K2Sb2Fe2O7 (P-3m1) was studied in PBE+U, where its lattice parameter along the a axis equals 5.937 Å and its c equals 8.408 Å.
rosiaite-type PbSb2O6 was studied in r2SCAN meta-GGA, where its first-neighbor distance r(Sb–O) equals 2.00 Å and its first-neighbor distance r(Pb–O) equals 2.57 Å.
Co3B (I-4) was studied in r2SCAN meta-GGA, where its plasma energy ħω_p equals 3.32 eV, its root-mean-square Fermi velocity equals 2.37 ×10⁵ m/s, its ρλ equals 16.0 ×10⁻¹⁶ Ω m², its min. plasma freq. equals 3.17 eV, its max. plasma freq. equals 3.59 eV and its resistivity–mean free path product along the best axis equals 14.6 ×10⁻¹⁶ Ω m².
Zr2MnGa8 (P4/mmm) was studied in r2SCAN meta-GGA, where its Bader volume averaged over Zr sites equals 14.9 Å3, its Bader volume averaged over Mn sites equals 12.5 Å3 and its Bader volume averaged over Ga sites equals 17.8 Å3.